Calculated properties

Within r2SCAN meta-GGA, PdAgZn6 in P-6m2 is found to have a volume-specific absorption cross-section σ_abs/V of a small sphere in H₂O (400–700 nm) of 18 μm²/μm³ and a volume-specific absorption cross-section σ_abs/V of a small sphere in H₂O (700–1350 nm) of 1.5 μm²/μm³.
The 189Os Mössbauer resonance in RbKOsCl6 in P312, #149 was studied in r²SCAN+rVV10, where its isomer shift δ at the Os site referred to the iridium-189 source equals 1.03 mm/s.